DFT results

With r²SCAN, we obtain for SnMgYb (space group P-62m) a solar energy absorption of an opaque layer of 48 %, a T_lum (film thickness 10 nm) of 14 %, a spectral width of the hyperbolic regime of 0.00 eV and a mean ε2 over 800–2500 nm (interband only, no Drude term) of 18.
With r2SCAN+rVV10, we obtain for Tl3Rb3As2 (space group Cmcm) a solar energy absorption of an opaque layer of 64 %, a T_lum (film thickness 10 nm) of 41 %, a spectral width of the hyperbolic regime of 0.00 eV and a mean ε2 over 800–2500 nm (interband only, no Drude term) of 7.7.
With r²SCAN, we obtain for Zn2YbP2 (space group P-3m1) a solar energy absorption of an opaque layer of 66 %, a T_lum (film thickness 10 nm) of 52 %, a spectral width of the hyperbolic regime of 0.00 eV and a mean ε2 over 800–2500 nm (interband only, no Drude term) of 6.5.